Calculated properties

Crystal & Space group & Theory & Result \\
\hline
Cd$_{3}$ZnS$_{4}$ & R3m & MS1 & volume of the unit cell (hexagonal axes) 582.0 Å³; number of formula units Z 3 \\
Ni$_{12}$O$_{13}$ & R-3 & r2SCAN & volume of the unit cell (hexagonal axes, Z = 3) 687.8 Å³; volume per atom 9.170 Å³ \\